Compound	Space group	Method	Result
Sr3CaIr2O9	P21/c, monoclinic	r2SCAN	average net Bader charge per Sr atom 1.63 e; average net Bader charge per Ca atom 1.55 e; average net Bader charge per Ir atom 2.02 e; average net Bader charge per O atom -1.16 e
Ni2MnGa	C2/m	r2SCAN	average net Bader charge per Ni atom -0.43 e; average net Bader charge per Mn atom 0.65 e; average net Bader charge per Ga atom 0.20 e
WMoTeSeS2	P3m1	r²SCAN+rVV10	average net Bader charge per W atom 1.33 e; average net Bader charge per Mo atom 0.96 e; average net Bader charge per Te atom -0.27 e; average net Bader charge per Se atom -0.58 e; average net Bader charge per S atom -0.72 e
La3Rh2Si4	C2/m, monoclinic	r2SCAN	average net Bader charge per La atom 1.55 e; average net Bader charge per Rh atom -1.37 e; average net Bader charge per Si atom -0.47 e